Calculated properties

In2SSe in Cm, monoclinic, atomically thin sheet, 1 monolayer
functional: r2SCAN+rVV10
cleaving energy: 0.24 J/m²

monoclinic InSe, atomically thin sheet, 1 monolayer
functional: r2SCAN+D3(BJ)
cleaving energy: 0.37 J/m²

CdCl2-type Cl2Co, atomically thin sheet, 2-layer
functional: r2SCAN+rVV10
cleaving energy: 0.24 J/m²

HfPt2S6 in P-31m, sheet, 2 layers
functional: SevenNet-0+D3(BJ) (machine-learned potential)
cleaving energy: 0.54 J/m²

alpha-Cl2Mg, atomically thin sheet, 2-layer
functional: PET-MAD-S 1.6+D3(BJ) (machine-learned potential)
cleaving energy: 0.23 J/m²

CuSnO2 in P4mm, sheet, 1 layer
functional: PBE+D3(BJ)
remark: doubtful
cleaving energy: 0.36 J/m²

BrCl3N4Ti4 in Fmm2, orthorhombic, atomically thin sheet, 2-layer
functional: r2SCAN+D3(BJ)
cleaving energy: 0.28 J/m²

1T-HfSe2 in P-3m1, sheet, 3 layers
functional: DFT (LDA)
cleaving energy: 0.24 J/m²